Within HSE06 hybrid DFT, NaMgCo2F8 (space group Cmmm) is found to have a highest Co on-site moment magnitude within atom-centered spheres of 2.94 Bohr magnetons and a highest F on-site moment magnitude within atom-centered spheres of 0.13 Bohr magnetons. Within HSE06 hybrid DFT, Na6CuF8 (space group I4/mmm) is found to have a highest Cu on-site moment magnitude within atom-centered spheres of 0.83 Bohr magnetons. Within HSE06 hybrid DFT, CsFeF<sub>3</sub> (space group C2/c, No. 15) is found to have a highest Fe on-site moment magnitude within atom-centered spheres of 3.47 Bohr magnetons. Within HSE06 hybrid DFT, Sr5InS6 (space group C2/m) is found to have a highest In on-site moment magnitude within atom-centered spheres of 0.31 Bohr magnetons. Within HSE06 hybrid DFT, Cu<sub>2</sub>WO<sub>5</sub> (space group C2/m, No. 12) is found to have a highest Cu on-site moment magnitude within atom-centered spheres of 0.75 Bohr magnetons and a highest O on-site moment magnitude within atom-centered spheres of 0.17 Bohr magnetons. Within HSE06 hybrid DFT, Sr<sub>2</sub>F<sub>5</sub> (space group Ibam, No. 72) is found to have a highest F on-site moment magnitude within atom-centered spheres of 0.38 Bohr magnetons. CsYVCl<sub>6</sub> (space group P312, No. 149) was studied in HSE06 hybrid DFT, where its highest V on-site moment magnitude within atom-centered spheres equals 2.51 Bohr magnetons. Within HSE06 hybrid DFT, Ra<sub>2</sub>YCo<sub>3</sub>O<sub>7</sub> (space group P2/m, No. 10) is found to have a highest Co on-site moment magnitude within atom-centered spheres of 2.45 Bohr magnetons. ZnNiF<sub>4</sub> (space group P-1, No. 2) was studied in HSE06 hybrid DFT, where its highest Ni on-site moment magnitude within atom-centered spheres equals 1.74 Bohr magnetons. Ca2MnSbO6 (space group P-1) was studied in HSE06 hybrid DFT, where its highest Mn on-site moment magnitude within atom-centered spheres equals 3.35 Bohr magnetons. Cs2CoNpO6 (space group I4/mmm) was studied in HSE06 hybrid DFT, where its highest Co on-site moment magnitude within atom-centered spheres equals 1.72 Bohr magnetons. Within HSE06 hybrid DFT, KCu<sub>7</sub>CdO<sub>2</sub>(SeO<sub>3</sub>)<sub>2</sub>Cl<sub>9</sub> (space group C2/m, No. 12) is found to have a highest Cu on-site moment magnitude within atom-centered spheres of 0.74 Bohr magnetons and a highest O on-site moment magnitude within atom-centered spheres of 0.14 Bohr magnetons. Within HSE06 hybrid DFT, ZnNiO<sub>2</sub> (space group R-3m, No. 166) is found to have a highest Ni on-site moment magnitude within atom-centered spheres of 1.70 Bohr magnetons and a highest O on-site moment magnitude within atom-centered spheres of 0.11 Bohr magnetons. Within HSE06 hybrid DFT, SrSc(BO<sub>3</sub>)<sub>2</sub> (space group R-3, No. 148) is found to have a highest O on-site moment magnitude within atom-centered spheres of 0.12 Bohr magnetons. Within HSE06 hybrid DFT, Br7 In3 U1 (space group P1, #1) is found to have a highest U on-site moment magnitude within atom-centered spheres of 1.95 Bohr magnetons. Within HSE06 hybrid DFT, MgTi<sub>3</sub>Se<sub>6</sub> (space group P2<sub>1</sub>/m, No. 11) is found to have a highest Ti on-site moment magnitude within atom-centered spheres of 0.84 Bohr magnetons. Within HSE06 hybrid DFT, Sr<sub>3</sub>Mn<sub>2</sub>TcO<sub>9</sub> (space group P-3m1, No. 164) is found to have a highest Mn on-site moment magnitude within atom-centered spheres of 3.09 Bohr magnetons and a highest Tc on-site moment magnitude within atom-centered spheres of 1.01 Bohr magnetons. Within HSE06 hybrid DFT, InCrSbO<sub>6</sub> (space group P4<sub>2</sub>nm, No. 102) is found to have a highest Cr on-site moment magnitude within atom-centered spheres of 1.75 Bohr magnetons. Within HSE06 hybrid DFT, Ag<sub>3</sub>GeBr<sub>2</sub>F<sub>6</sub> (space group C2/m, No. 12) is found to have a highest Ag on-site moment magnitude within atom-centered spheres of 0.36 Bohr magnetons and a highest Br on-site moment magnitude within atom-centered spheres of 0.15 Bohr magnetons. CoTa<sub>2</sub>F<sub>12</sub> (space group P-1, No. 2) was studied in HSE06 hybrid DFT, where its highest Co on-site moment magnitude within atom-centered spheres equals 2.66 Bohr magnetons. Within HSE06 hybrid DFT, LiCaNp2O8 (space group C2/m) is found to have a highest Np on-site moment magnitude within atom-centered spheres of 0.88 Bohr magnetons. Within HSE06 hybrid DFT, Co(SO<sub>4</sub>)<sub>2</sub> (space group C2/m, No. 12) is found to have a highest Co on-site moment magnitude within atom-centered spheres of 1.13 Bohr magnetons. Within HSE06 hybrid DFT, RbPbCo<sub>2</sub>Cl<sub>8</sub> (space group R-3, No. 148) is found to have a highest Co on-site moment magnitude within atom-centered spheres of 2.63 Bohr magnetons, a highest Cl on-site moment magnitude within atom-centered spheres of 0.13 Bohr magnetons and a highest Pb on-site moment magnitude within atom-centered spheres of 0.13 Bohr magnetons. Within HSE06 hybrid DFT, Yb2MgIrO6 (space group R-3) is found to have a highest Yb on-site moment magnitude within atom-centered spheres of 0.97 Bohr magnetons and a highest Ir on-site moment magnitude within atom-centered spheres of 0.54 Bohr magnetons.